When AlGa3N4(010) [wurtzite (11-20)] on top of Sb2Te3(0001) is calculated with r²SCAN+rVV10, the ideal work of separation (W_sep) is 0.466 J m-2, the shortest nearest-neighbour distance across the interface is 2.86 Å and the dipole potential step across the interface is 0.622 eV.
When a film of Re(0001) on TaN(11−20) (ε-TaN type) is calculated with r²SCAN+rVV10, the separation work is 3.13 J m-2, the interfacial work of adhesion (bounded above by 2γ of the metal) is 3.13 J m-2, the wetting angle is 91 degrees and the interfacial separation is 1.92 Å.